Computed values

| Compound | Symmetry | Theory | Remark | Result | experiment |
|---|---|---|---|---|---|
| CsLiMoO4 (cesium lithium molybdate) | P6_3, #173 | r2SCAN | - | energy above hull 8 meV/atom; cohesive energy 5.07 eV/atom; density 3.69 g/cm³ | - |
| CsNpO2(CO3) | P6_3/mmc, #194 | r2SCAN | - | energy above hull 0.0 meV/atom; cohesive energy 5.90 eV/atom; density 5.54 g/cm³; formation energy with spin-orbit coupling -2.547 eV/atom | - |
| Pr2SiO4(CO3) | P-1 | r2SCAN | 4f levels left out | energy above hull 0.0 meV/atom; density 5.23 g/cm³ | - |
| Ca2PbTeO6 | R3, #146 | r2SCAN | - | energy above hull 71 meV/atom; cohesive energy 4.73 eV/atom; density 5.71 g/cm³; formation energy with spin-orbit coupling -2.068 eV/atom | - |
| Rb2TcCl5F | I4mm, #107 | r2SCAN+rVV10 | - | energy above hull 26 meV/atom; cohesive energy 3.67 eV/atom; density 3.33 g/cm³ | - |
| NaHgBr3 | P-1 | r2SCAN+rVV10 | - | energy above hull 36 meV/atom; cohesive energy 2.27 eV/atom; density 5.14 g/cm³; formation energy with spin-orbit coupling -1.005 eV/atom | - |
| BaZnS2 | Pnma, #62 | r2SCAN+rVV10 | - | energy above hull 27 meV/atom; cohesive energy 4.22 eV/atom; density 4.53 g/cm³ | - |
| gamma-ammonium bromide | P4/nmm, #129 | r2SCAN+rVV10 | - | energy above hull 0.0 meV/atom; cohesive energy 3.20 eV/atom; density 2.52 g/cm³ | NH4Br (solid, Pm-3m): density 2.4 g/cm³ (298 K) |
| Ba2BiAlS5 | Pnma, #62 | r2SCAN+rVV10 | - | energy above hull 0.0 meV/atom; cohesive energy 4.58 eV/atom; density 4.62 g/cm³; formation energy with spin-orbit coupling -1.649 eV/atom | - |
| Cu3(OH)2F4 | P2_1/c, #14 | r2SCAN | - | energy above hull 0.0 meV/atom; cohesive energy 3.78 eV/atom; density 4.49 g/cm³ | - |
| CaSiF6 (calcium hexafluorosilicate) | R-3, #148 | r2SCAN | - | energy above hull 0.0 meV/atom; cohesive energy 5.27 eV/atom; density 2.80 g/cm³ | CaSiF6 (phase not stated): density 2.66 g/cm³ (291 K) |
| RbAgPuBr6 | P-31c, #163 | r2SCAN+rVV10 | - | energy above hull 40 meV/atom; cohesive energy 3.26 eV/atom; density 4.58 g/cm³; formation energy with spin-orbit coupling -1.423 eV/atom | - |
| sulvanite (Cu3VS4) | - | r2SCAN | - | energy above hull 0.0 meV/atom; cohesive energy 4.24 eV/atom; density 3.95 g/cm³ | density 3.86 g/cm³ (sulvanite) |
| K6Tl3Cl14 | P3, #143 | r2SCAN+rVV10 | - | energy above hull 49 meV/atom; cohesive energy 3.00 eV/atom; density 3.31 g/cm³; formation energy with spin-orbit coupling -1.647 eV/atom | - |
| C3H9Br3P2 | P21/c | r2SCAN+rVV10 | - | energy above hull 8 meV/atom; cohesive energy 3.57 eV/atom; density 2.50 g/cm³ | - |